Zr3GaC4 (Pm-3m) / DFT (r2SCAN) / total magnetic moment 0.00 μB/formula unit
Fe5Pt (P-3m1) / DFT (r2SCAN) / total magnetic moment 14.71 μB/formula unit